1. CuHgF3 (P-1): DFT (r2SCAN) distance to the next valence band of its spin 0.20 eV